DFT results

crystal & symmetry & functional & computed minimum direct band gap [eV] & computed E_g (with SOC) [eV] & theoretical density [g cm⁻³] & energy relative to competing phases [meV per atom] \\
\hline
PbSb2Te4 & No. 166 & HSE06+D3 & 0.41 & 0.17 & 7.34 & 9 \\